Calculated properties

r²SCAN+rVV10 run on Hf3Zr2Mn(100) slab [#65], film 9.7 angstroms in thickness finished: density of states within about 0.2 eV of the Fermi level = 1.199 states/eV per atom
r2SCAN run on KC3O4N5 [P21/c] finished: distance to the next valence band = 0.00 eV
r²SCAN+rVV10 run on ordered Mg0.25Zn0.75S0.5Te0.5 [#160] finished: calculated band gap = 0.9 eV
r2SCAN run on Hf2ZrCoCu2Al3 [#38] finished: quadrupole coupling size (Zr) = 22.5 MHz, highest NQR line (Zr) = 6.52 MHz, field gradient Vzz (Co) = -2.70 ×10²¹ V/m², field gradient's asymmetry (Co) = 0.09, quadrupole coupling size (Co) = 27.4 MHz, highest NQR line (Co) = 5.87 MHz
SevenNet-l3i5 (machine-learned potential) run on LuGaAl2O6 [#123] finished: formation energy = -2.4 eV/atom
HSE06 run on Na2CdCl4 [#55] finished: calculated least direct gap = 5.15 eV, calculated band gap with spin-orbit coupling = 5.11 eV
r2SCAN run on Lu2(CN2)3 [R-3c] finished: electron mass (in the ab plane) = 3.3 m_e, electron mass (along c) = 1.2 m_e
HSE06 + spin-orbit coupling run on KAuS [#63], free holes finished: highest power factor over relaxation time (with a coefficient of at least 100 microvolt per K, 300 K) = 11 ×10¹⁰ W/(m K² s)
r²SCAN+rVV10 and r²SCAN run on Ba2AuP [R3m] finished: electron Frohlich coupling = 0.646, electron polaron binding = 17 meV, electron polaron mass = 0.48 m_e, mean longitudinal polar phonon = 25 meV
r2SCAN run on Li2BeH4 [P21/c] finished: vibrational free energy (50 K) = 144 meV/atom, vibrational free energy (100 K) = 143 meV/atom, vibrational free energy (200 K) = 139 meV/atom, vibrational free energy (298 K) = 130 meV/atom, vibrational free energy (600 K) = 80 meV/atom, vibrational free energy (1000 K) = -30 meV/atom
r2SCAN run on BaGdZn3GaO7 [#186] (remark: has imaginary modes) finished: most imaginary phonon frequency = -80 cm-1, highest phonon frequency = 687 cm-1
r2SCAN run on CaPd4ZnSb2 [#166] finished: field gradient Vzz (Ca) = -0.21 ×10²¹ V/m², field gradient's asymmetry (Ca) = 0.00, quadrupole coupling size (Ca) = 0.211 MHz, highest NQR line (Ca) = 0.045 MHz, field gradient Vzz (Zn) = -0.80 ×10²¹ V/m², field gradient's asymmetry (Zn) = 0.00
r2SCAN run on BaSrAgGe3 [Fmmm] finished: formation energy = -0.6 eV/atom
r2SCAN run on Cu3Ni2Al3S8 [#1] (remark: the magnetic order is undecided) finished: magnetic moment = 0.0 μB/atom
r²SCAN+U run on MnVAsO6 [P-31c] finished: calculated least direct gap = 0.63 eV
r2SCAN run on La3PBr3(310) slab [#214] finished: work function = 2.4 eV